[r²SCAN] hexagonal Zr3Co3Ge3H2 in P-62m: net magnetic moment μ = 0.00 μ_B/atom
[r²SCAN] defect configuration 959893 of polar orthorhombic HfO2 in charge state +1, formed by introducing 1 oxygen, 1 yttrium and 2 hydrogen atoms and removing 1 hafnium: total energy change from the initial state = -0.57 eV
[HSE06] cubic KAg in Fm-3m: net magnetic moment μ = 0.00 μ_B/atom
[r²SCAN] rocksalt ZrC: phonon-limited resistivity at 300 K along the most conductive direction (r2SCAN) = 18.17 μΩ-cm, resistivity anisotropy ρ_max/ρ_min (r2SCAN) = 1, ρph(77 K) from Ziman's formula with r2SCAN = 0.92 μΩ-cm, relative temperature coefficient of the electron-phonon resistivity, d(ln ρ)/dT, at 300 K = 0.50 % per K, Drude mean free time of electrons at 300 K from the r2SCAN functional = 25.9 fs, unscreened plasma frequency ωp from the r²SCAN functional = 3.22 eV
[rev-vdW-DF2] orthorhombic Cs2Se in Fdd2: volume per atom = 46.5 Å^3/atom
[r²SCANh] trigonal HfTi2O6 in P-3: formation energy = -3.49 eV/atom
[r²SCAN+rVV10] ThGeTe in I4/mmm: minimum optical phonon frequency at q = 0 = -101 1/cm, maximum zone-center phonon frequency without the nonanalytic correction = 193 1/cm
[PBE] monoclinic Cs2K4Fe2O5 in C2/m: largest local moment = 2.89 Bohr magnetons, spontaneous magnetization = 0.00 T, energy gain of the FM state over the most stable alternative spin configuration = -156 meV per magnetic atom
[r²SCAN+U] triclinic RuVO2F6 in P1: crystal density = 3.61 g/cm^3, decomposition energy ΔEd (compound minus competing phases) = 30 meV/atom, N(EF) = 0.45 per eV per atom
[r²SCAN] monoclinic Cu2HfTe3 in C2/m: net magnetic moment μ = 0.00 μ_B/atom
[PBEsol] cubic CdAu5 in F-43m: formation energy = 0.05 eV/atom
[r²SCAN] trigonal LiPt2Cu in P-3m1: formation energy = -0.39 eV/atom
[PBE+rVV10L] PbSnO2 in Cmc21, at 4.5 GPa: calculated min. direct gap = 1.359 eV
[r²SCAN] tetragonal Zr2FeCoSb2 in P-4m2: largest local moment = 1.73 Bohr magnetons, spontaneous magnetization = 0.00 T, Fermi-level spin polarization magnitude = 0.0 %, energy gain of the FM state over the most stable alternative spin configuration = -21 meV per magnetic atom
[PBEsol] 1.4 µm of AlGaAs2, doped to 1e15 cm⁻³: formation energy relative to the binaries = 4.4 meV/atom
[PBEsol] tetragonal Ir2TaAl in I4/mmm: crystal density = 16.60 g/cm^3, N(EF) = 0.23 per eV per atom